Calculated properties

1. In3AlP2As2 in P3m1: HSE06 hybrid DFT unit cell volume 204.6 Å³, number of atoms in the cell 8
2. GaAlN2 in C2/m, #12: r2SCAN meta-GGA unit cell volume 187.9 Å³, number of formula units Z 4
3. La2Mn2O3Te2 in I4/mmm: DFT (PBEsol) unit cell volume 341.7 Å³, number of formula units Z 2
4. Ba2SrIn2AsP3 in Cm, #8: r2SCAN50+SOC unit cell volume 511.5 Å³, number of atoms in the cell 18, volume per atom 28.42 Å³
5. Rb2U2HfTe6 in C2/m, #12: r2SCAN+rVV10 cell volume V (22 atoms) 861.3 Å³
6. MoPt2 in Immm: DFT (PBEsol) volume of the unit cell 89.17 Å³, number of atoms in the cell 6
7. ZnPd2In in Fm-3m, #225: DFT (PBEsol) conventional cell volume 247.7 Å³, number of formula units Z 4, volume per atom 15.48 Å³
8. LiMn2Ge in Cmcm: DFT (PBE) cell volume (16 atoms) 211.5 Å³
9. Sc3WN4 in P2/c, #13: DFT (PBEsol) conventional cell volume 169.8 Å³, number of formula units Z 2
10. Pd8SbSe2 in C2/m, #12: PET-OMAD-S (machine-learned potential) unit cell volume 345.5 Å³, number of atoms in the cell 22, volume per atom 15.70 Å³
11. Pd8B in Fm-3m, #225: r2SCAN meta-GGA volume of the unit cell 515.2 Å³, number of atoms in the cell 36, volume per atom 14.31 Å³
12. ZnTl2SnAs4 in I-42m, #121: DFT (PBEsol) unit cell volume (Z = 2) 440.2 Å³
13. La2Ni2I in P-6m2, #187: DFT (PBEsol) unit cell volume 124.3 Å³, number of formula units Z 1
14. Zn2AuSbO6 in Ibca, #73: r2SCAN+rVV10 volume of the conventional unit cell (Z = 8) 935.2 Å³
15. wurtzite indium monoarsenide: revPBE+D3 unit cell volume (Z = 2) 114.7 Å³
16. YCu3Ga4O12 in Im-3: r2SCAN meta-GGA volume of the unit cell 387.2 Å³, number of atoms in the cell 40
17. Ni2Ir2Pt in C2/m: r2SCAN meta-GGA unit cell volume 130.6 Å³, number of formula units Z 2, volume per atom 13.06 Å³
18. rock-salt strontium monosulfide in Fm-3m, #225: optB86b-vdW unit-cell volume 216.2 Å³, number of formula units Z 4, volume per atom 27.03 Å³
19. Ag6Au2In in Immm, #71: r2SCAN+rVV10 unit-cell volume 313.5 Å³, number of formula units Z 2
20. MgRhBe in Pnma: DFT (PBE) cell volume (Z = 4) 164.4 Å³, volume per atom 13.70 Å³
21. Ag3POSe3 in Cm, #8: DFT (PBEsol) unit cell volume (16 atoms) 352.7 Å³, volume per atom 22.04 Å³
22. Si3GeS8 in I-42m, #121: r2SCAN+D3(BJ) volume of the unit cell (24 atoms) 505.5 Å³
23. YCuO2 in C2/m, #12: DFT-LDA volume of the conventional unit cell (8 atoms) 117.4 Å³
24. K2Ag in P6/mmm, #191: MACE-MPA-0 (machine-learned potential) conventional cell volume (Z = 1) 121.5 Å³, volume per atom 40.51 Å³
25. Cu3Ir4Ge2 in P-3m1: DFT (PBEsol) cell volume (Z = 1) 118.1 Å³
26. Mg4TeSe3 in P-43m, #215: DFT-LDA volume of the conventional unit cell 215.1 Å³, number of atoms in the cell 8, volume per atom 26.89 Å³
27. Al3GaP3As in Amm2, #38: DFT (PBEsol) unit cell volume 336.4 Å³, number of formula units Z 2
28. cubic perovskite strontium titanium oxide: r2SCAN meta-GGA cell volume V 59.93 Å³, number of atoms in the cell 5
29. Ta5Ru6Pt in Immm, #71: MACE-MPA-0 (machine-learned potential) volume of the conventional unit cell (24 atoms) 379.4 Å³
30. CaAgAuIn in F-43m, #216: r2SCAN+D3(BJ)-ATM cell volume V 334.9 Å³, number of formula units Z 4, volume per atom 20.93 Å³
31. Ga4As3Sb in Cm, #8: DFT (PBEsol) cell volume V 385.7 Å³, number of formula units Z 2
32. Ca4NSbTe in Cmcm, #63: PET-OMat-S (machine-learned potential) volume of the conventional unit cell (Z = 4) 740.2 Å³, volume per atom 26.43 Å³